Computed values

SrCaLi₂P₂ (space group P3̄m1, trigonal); PET-MAD-S 1.6 (machine-learned potential); bulk modulus B0 48 GPa